When Pb2NaK3O6 (C2/m) is calculated with DFT (r2SCAN), the hole mass (along a) is 5.7 m_e, the hole mass (along b) is 7.7 m_e and the hole mass (normal to the ab plane) is 9.6 m_e.

When Ru2TiSi (Fm-3m) is calculated with r2SCAN+SOC (remark: The undoped crystal's own electrons and holes change the coefficient by 10 μV/K or more up to 10¹⁹ per cm³ at 300 K, up to 10¹⁹ at 600 K and up to 10²⁰ at 900 K, and the second set's often at heavier doping and lower temperature too. Those values hang on the gap, and on giving electrons and holes the same relaxation time. HSE06 gives these bands a gap of 0.71 eV), the undoped Seebeck coefficient with scattering by density of states (300 K) is 150 μV/K, the undoped Seebeck coefficient with scattering by density of states (600 K) is 106 μV/K and the undoped Seebeck coefficient with scattering by density of states (900 K) is 94 μV/K.

We ran DFT (r2SCAN) on Rh3Cr2 (I4/mmm) and found that its volume is 12.8 Å³ per atom.

When the 99Ru Mössbauer spectrum of Y2FeRu3 (R-3m) is calculated with DFT (r2SCAN), the isomer shift against Ru metal (Ru) is 0.14 mm/s, the quadrupole coupling (Ru) is 0.26 mm/s, the field gradient Vzz (Ru) is 3.41 ×10²¹ V/m² and the field gradient's asymmetry (Ru) is 0.63.